1. Y2CoFeCSi2 (space group Cm): r2SCAN average distance from the Fe site to its first coordination shell 1.752 Å